compound & symmetry & method & result \\
\hline
Mg3O(CO3)2 & I-42m & r²SCAN & single-crystal elastic constant C11 122 GPa; single-crystal elastic constant C12 64.8 GPa; single-crystal elastic constant C13 49.2 GPa; single-crystal elastic constant C33 129 GPa; single-crystal elastic constant C44 43.9 GPa; single-crystal elastic constant C66 40.3 GPa \\
PtAgAu$_{4}$ & Cmmm, no. 65 & r²SCAN & single-crystal elastic constant C11 188 GPa; single-crystal elastic constant C12 151 GPa; single-crystal elastic constant C13 133 GPa; single-crystal elastic constant C22 181 GPa; single-crystal elastic constant C23 156 GPa; single-crystal elastic constant C33 189 GPa \\
La$_{5}$O$_{2}$NS$_{4}$ & C2/m, no. 12 & r²SCAN & single-crystal elastic constant C44 41.8 GPa; single-crystal elastic constant C55 41.0 GPa; single-crystal elastic constant C66 42.8 GPa; single-crystal elastic constant C15 -13.0 GPa; single-crystal elastic constant C25 1.1 GPa; single-crystal elastic constant C35 -3.1 GPa \\
BaMg$_{2}$Ga & Cmcm, no. 63 & r²SCAN & single-crystal elastic constant C11 65.8 GPa; single-crystal elastic constant C12 20.0 GPa; single-crystal elastic constant C13 20.8 GPa; single-crystal elastic constant C22 48.1 GPa; single-crystal elastic constant C23 9.6 GPa; single-crystal elastic constant C33 56.1 GPa \\
CaMgAu & P-62m & r²SCAN & single-crystal elastic constant C11 79.3 GPa; single-crystal elastic constant C12 36.8 GPa; single-crystal elastic constant C13 44.4 GPa; single-crystal elastic constant C33 76.2 GPa; single-crystal elastic constant C44 28.9 GPa \\
Pd$_{9}$Cu$_{2}$Ag & P4/mmm, no. 123 & r²SCAN & single-crystal elastic constant C11 209 GPa; single-crystal elastic constant C12 152 GPa; single-crystal elastic constant C13 152 GPa; single-crystal elastic constant C33 209 GPa; single-crystal elastic constant C44 74.2 GPa; single-crystal elastic constant C66 71.4 GPa \\
NbW & P4/nmm & r²SCAN & single-crystal elastic constant C11 361 GPa; single-crystal elastic constant C12 211 GPa; single-crystal elastic constant C13 165 GPa; single-crystal elastic constant C33 376 GPa; single-crystal elastic constant C44 70.6 GPa; single-crystal elastic constant C66 123 GPa \\
Nb$_{2}$Co$_{2}$InBi & I$\bar{4}$2d, no. 122 & r²SCAN & single-crystal elastic constant C11 292 GPa; single-crystal elastic constant C12 89.9 GPa; single-crystal elastic constant C13 89.3 GPa; single-crystal elastic constant C33 287 GPa; single-crystal elastic constant C44 56.5 GPa; single-crystal elastic constant C66 57.6 GPa \\